We ran PBE on full-Heusler Co2VSi and found that its magnetic moment is 2.97 μB per formula unit.
We ran r²SCAN on Sc2B (P42/mnm) and found that its magnetic moment is 1.0 μB per formula unit.
When Cr(BF4)F (C2/c) is calculated with r²SCAN (remark: the magnetic order is undecided), the magnetic moment is 4.00 μB per formula unit.
We ran r²SCAN+rVV10 on C30H16Cl2CuN4O4 (No. 2) and found that its magnetic moment is 1.00 μB per formula unit.
We ran PBE on spinel Li2ZnCl4 and found that its magnetic moment is 0.00 μB per formula unit.
We ran PBE on spinel CoFe2O4 and found that its magnetic moment is 4.95 μB per formula unit.
When TaVO4 (No. 109) is calculated with r²SCAN+U, the magnetic moment is 2.00 μB per formula unit.
We ran vdW-DF-cx on MnAl2PbO6 (No. 146) (remark: not the ground state) and found that its magnetic moment is 3.0 μB per formula unit.